{"formula": "BeZnCd4S6", "sg": "Cm", "xc": "PET-OMAD-S (machine-learned potential)", "enthalpy of formation [eV per atom]": -0.73}
{"formula": "Sc8Fe2In", "sg": "Imm2", "xc": "DFT-r2SCAN", "enthalpy of formation [eV per atom]": -0.07}
{"formula": "AlTaNi2", "sg": "P4/mmm", "xc": "DFT-PBEsol", "enthalpy of formation [eV per atom]": -0.46}
{"formula": "NbSe2ICl", "sg": "P-1", "xc": "r2SCAN+rVV10", "enthalpy of formation [eV per atom]": -0.92}
{"formula": "TiTa7", "sg": "Pm-3", "xc": "DFT-r2SCAN", "enthalpy of formation [eV per atom]": 0.02}
{"formula": "LiCu3ZnSi2S7", "sg": "Cc", "xc": "DFT-HSE06", "enthalpy of formation [eV per atom]": -0.76}
{"formula": "Bi3InS6", "sg": "R3m", "xc": "HSE06+D3", "enthalpy of formation [eV per atom]": -0.46}
{"formula": "SrMgSn", "sg": "Pnma", "xc": "DFT-r2SCAN", "enthalpy of formation [eV per atom]": -0.67}
{"formula": "Ta3Nb5Au2", "sg": "Amm2", "xc": "BEEF-vdW", "enthalpy of formation [eV per atom]": -0.04}
{"formula": "ZnAl5", "sg": "P63/mmc", "xc": "DFT-PBEsol", "enthalpy of formation [eV per atom]": 0.01}
{"formula": "Mn5PtAs2", "sg": "Amm2", "xc": "r2SCAN+rVV10", "enthalpy of formation [eV per atom]": -0.43}
{"formula": "CaSn2F11", "sg": "Ibam", "xc": "DFT-r2SCAN", "enthalpy of formation [eV per atom]": -2.77}
{"formula": "Rb2Sc2TiS6", "sg": "C2/m", "xc": "r2SCAN+rVV10", "enthalpy of formation [eV per atom]": -1.90}
{"formula": "Cu3HgZn2GaGeTe8", "sg": "P-4", "xc": "DFT-HSE06", "enthalpy of formation [eV per atom]": -0.37}
{"formula": "K2TiO2S", "sg": "C2/c", "xc": "DFT-r2SCAN", "enthalpy of formation [eV per atom]": -2.36}
{"formula": "Nb3AlC2N2", "sg": "P3m1", "xc": "DFT-PBEsol", "enthalpy of formation [eV per atom]": -0.46}
{"formula": "MgZn5S6", "sg": "C222", "xc": "PBEsol+D3", "remark": "doubtful: it includes the strain energy of another functional's geometry", "enthalpy of formation [eV per atom]": -0.98}
{"formula": "Ru2Ni", "sg": "P-62m", "xc": "DFT-PBEsol", "enthalpy of formation [eV per atom]": 0.11}
{"formula": "Hg3Te2F2", "sg": "I213", "xc": "SevenNet-l3i5 (machine-learned potential)", "enthalpy of formation [eV per atom]": -0.77}
{"formula": "Ag2AuIn", "sg": "F-43m", "xc": "WC", "enthalpy of formation [eV per atom]": -0.11}
{"formula": "Pd4S5", "sg": "C2/m", "xc": "r2SCAN+rVV10", "enthalpy of formation [eV per atom]": -0.36}
{"formula": "CuAu6Al", "sg": "Cmmm", "xc": "DFT-r2SCAN", "enthalpy of formation [eV per atom]": -0.10}
{"formula": "ReRhP2", "sg": "C2/m", "xc": "r2SCAN+rVV10", "enthalpy of formation [eV per atom]": -0.47}
{"formula": "GeSi5", "sg": "R32", "xc": "DFT-r2SCAN", "enthalpy of formation [eV per atom]": 0.02}
{"formula": "MgRu2Ge2", "sg": "I4/mmm", "xc": "DFT (LDA)", "enthalpy of formation [eV per atom]": -0.23}
{"formula": "SrY2ZnO5", "sg": "P63/mmc", "xc": "DFT-r2SCAN", "enthalpy of formation [eV per atom]": -3.00}
{"formula": "MgBe3Te4", "sg": "P-43m", "xc": "DFT-r2SCAN", "enthalpy of formation [eV per atom]": -0.55}
{"formula": "CaMg2Sb2", "sg": "P-3m1", "xc": "DFT-r2SCAN", "enthalpy of formation [eV per atom]": -0.89}
{"formula": "TaPtCu4", "sg": "F-43m", "xc": "DFT-PBEsol", "enthalpy of formation [eV per atom]": -0.19}
{"formula": "CaLaY2", "sg": "R-3m", "xc": "DFT-r2SCAN", "enthalpy of formation [eV per atom]": 0.08}
{"formula": "Rh2CoAl", "sg": "Fm-3m", "xc": "DFT-r2SCAN", "enthalpy of formation [eV per atom]": -0.54}
{"formula": "SrCdIn2Sn", "sg": "I4mm", "xc": "SevenNet-0 (machine-learned potential)", "enthalpy of formation [eV per atom]": -0.33}